Simulation summary

monoclinic PSeS3 (P21/c) by r2SCAN+rVV10 => elastic modulus c46 -4.3 GPa
triclinic NiNa3O3 (P-1) by r2SCAN+U => Neel temperature 13 K, mean-field ordering temperature 68 K, paramagnetic Curie temperature θp 49 K
Ba2IrZn3Sn4 (P-4m2) by r2SCAN => electric field gradient (EFG) Vzz at barium nuclei -2.16 ×10²¹ V/m², asymmetry parameter of the electric field gradient at Ba 0.96, modulus of the barium nuclear quadrupole coupling e²Qq/h 12.3 MHz, highest Ba NQR frequency 7.05 MHz
triclinic Mo2CuBiO8 (P1), holes by HSE06 + SOC => Seebeck coefficient at 600 K and a carrier concentration of 1e+18 cm⁻³ 759 μV/K, Seebeck coefficient at 600 K and a carrier concentration of 1e+19 cm⁻³ 560 μV/K, Seebeck coefficient at 600 K and a carrier concentration of 1e+20 cm⁻³ 362 μV/K, Seebeck coefficient at 600 K and a carrier concentration of 1e+21 cm⁻³ 162 μV/K
rhombohedral Bi2PS (R-3m), on the lattice of Bi2AsS by AM05 (remark: doubtful) => density of states within about 0.2 eV of the Fermi energy 0.523 states/eV per atom
SrPd2SnSi (P4/nmm) by r2SCAN => Pd 4d electron count per atom (filled states) 9.4, normalized first moment of the occupied Pd 4d projected density of states about EF -3.56 eV, Sn 5s electron count per atom (filled states) 1.5, normalized first moment of the occupied Sn 5s projected density of states about EF -7.44 eV, Sn 5p electron count per atom (filled states) 2.9, normalized first moment of the occupied Sn 5p projected density of states about EF -3.02 eV
monoclinic V2MnS2Se2 (C2/m), spins up-up-down by PBEsol => density of states within about 0.4 eV of the Fermi energy 0.892 states/eV per atom, spin polarisation of the electronic states near the Fermi level -6.17 %, largest on-site spin moment 2.511 μ_B, energy difference ΔE with respect to the FM-initialised solution 54.93 meV per Mn atom
trigonal Al6ZnAg3 (P-3m1) by SevenNet-l3i5 (machine-learned potential) => lowest zone-center optical phonon frequency (negative if imaginary) 24.80 cm^-1